Task: estimate the r2SCAN+rVV10 result for NaCuAu in Imma.
Answer: unit cell volume 205.4 Å³, number of atoms in the cell 12 and volume per atom 17.12 Å³

Q: What does MACE-MPA-0 (machine-learned potential) give for BaAgO2 in P4/mmm?
A: The unit-cell volume is 70.32 Å³ and the number of atoms in the cell is 4.

Q: What does PET-OMAD-S (machine-learned potential) give for Ga4Al3Sb2As5 in Imm2?
A: The unit-cell volume (Z = 2) is 683.0 Å³.

Task: estimate the MACE-MPA-0 (machine-learned potential) result for Sc3Zr in Pmmn.
Answer: volume of the conventional unit cell (Z = 2) 187.0 Å³ and volume per atom 23.38 Å³